DFT results

Formula; Space group; Case; Functional; Remark; Result
Na2TlAsBr6; No. 146; -; DFT-HSE06; -; calculated band gap 2.91 eV
CoSeS; No. 198; -; DFT-r2SCAN; -; formation energy -0.38 eV/atom
MgZnTe2; No. 156; mobile electrons; r2SCAN + spin-orbit coupling; -; "thermopower at 600 K for a doping level of 1e+18 cm⁻³ -346 μV/K; thermopower at 600 K for a doping level of 1e+19 cm⁻³ -165 μV/K; thermopower at 600 K for a doping level of 1e+20 cm⁻³ -59 μV/K"
Zr4CoSn; No. 124; 119Sn Mössbauer resonance; DFT-r2SCAN; -; "δ_IS (Sn, rel. to CaSnO3 or SnO2) 1.75 mm/s; quadrupole splitting (QS) at the Sn site -1.49 mm/s; main component V_zz of the EFG tensor at Sn 17.9 ×10²¹ V/m²; EFG asymmetry (Sn) 0.00"
Co3B7O13Cl; No. 161; -; r2SCAN+U; -; "energy above hull (E_hull) 0.0 meV atom⁻¹; D_calc 3.71 g cm⁻³"
Pd12Au3In; No. 123; -; DFT-r2SCAN; -; "μ_0M_s 0.016 T; Fermi-level spin polarization -6 %"
AuTeI; No. 14; valence-band holes; HSE06 + spin-orbit coupling; -; "maximum S²σ/τ at 300 K 7.1 ×10¹⁰ W/(m K² s); maximum S²σ/τ at 600 K 15 ×10¹⁰ W/(m K² s); maximum S²σ/τ at 900 K 23 ×10¹⁰ W/(m K² s)"
Ba3AgBi6Se13; No. 11; -; r2SCAN+rVV10; -; g(E_F) 0.23 per eV per atom
orthorhombic scandium molybdate; -; point defect Cl_O, Wyckoff 8d, x = 0.17, y = 0.36, z = 0.2; r2SCAN with HSE06 band edges; further charges may be stable; "(+/0) donor level above the valence band 3.92 eV; donor ionization energy (+/0) 1.23 eV"
GaAlTa2O8; No. 82; -; DFT-r2SCAN; -; formation energy -2.90 eV/atom
Cs3Cu3Mg2ZnTe6; No. 44; -; DFT-r2SCAN; -; K_0 25 GPa
SrIn4; C2/m; -; DFT-r2SCAN; -; V/N 28.5 A^3/atom
Ca3Ga2As4; No. 58; -; HSE06 + spin-orbit coupling; -; "conductivity-to-relaxation-time ratio (undoped, a direction, 600 K) 0.0013 ×10¹⁸ per Ω m s; conductivity-to-relaxation-time ratio (undoped, a direction, 900 K) 0.028 ×10¹⁸ per Ω m s; undoped electrical conductivity over relaxation time along the b axis at 600 K 0.00062 ×10¹⁸ per Ω m s; undoped electrical conductivity over relaxation time along the b axis at 900 K 0.015 ×10¹⁸ per Ω m s; intrinsic σ/τ along c at 600 K 0.0017 ×10¹⁸ per Ω m s; intrinsic σ/τ along c at 900 K 0.055 ×10¹⁸ per Ω m s"
Zr3NiIr2Ga2Al; No. 38; -; DFT-r2SCAN; -; "optical dielectric constant (real part, 633 nm) 6.8; imaginary part of the relative permittivity at 633 nm 24"
La3Au2As4; No. 12; -; r2SCAN+rVV10; -; elastic constant C46 8.3 GPa
ScTiFe2; P4/mmm; -; DFT-r2SCAN; doubtful; formation energy -0.06 eV/atom
Bi3HfZrTa11O36; No. 1; -; r2SCANh; -; formation energy -2.92 eV/atom
Ti2NbAl3; Cmmm; -; DFT-r2SCAN; -; "lattice parameter a 3.978 Å; cell length b 11.94 Å; unit-cell edge length c 4.092 Å"
C15 ZrW2; -; (1 0 0)-oriented surface; DFT-r2SCAN; -; γ_surf 3.34 J m⁻²
CaCrO4 (calcium chromate); No. 141; point defect Cl_O; DFT-HSE06; -; "(+/0) donor level above the valence band 1.93 eV; donor ionization energy (+/0) 1.76 eV"
BiSbSe2Te; No. 11; freestanding sheet, 1L; DFT (LDA); -; energy of cleavage 0.29 J m⁻²
LaAsO4 (lanthanum arsenate); No. 141; temperature: 300; Boltzmann equation in r2SCAN; -; "lattice thermal conductivity (κ_xx + κ_yy + κ_zz)/3 at 300 K (r2SCAN, BTE) 9.22 W/(m K); κ_lat along the lowest-conductivity axis (T = 300 K, r²SCAN) 7.90 W/(m K); lattice thermal conductivity anisotropy ratio κ_max/κ_min at 300 K (BTE, r2SCAN) 1.48; average phonon linewidth-to-frequency ratio at 300 K from the Boltzmann transport equation with r2SCAN 1.33 %; wave-like tunneling fraction of the lattice thermal conductivity at 300 K from the Boltzmann transport equation with r2SCAN 3.40 %"
MgAu3Zn; No. 11; -; DFT-r2SCAN; -; N(E_F) including spin-orbit coupling 0.23 per eV per atom
C7H8Se; No. 4; -; HSE06+D3(BJ); -; calculated band gap 4.22 eV